{"compound": "α-Ti", "method": "PBEsol", "cell volume (2 atoms) [Å³]": 33.35, "volume per atom [Å³]": 16.67}
{"compound": "trigonal ScAuS2", "space_group": "No. 156", "method": "HSE06", "unit cell volume [Å³]": 82.89, "number of atoms in the cell": 4}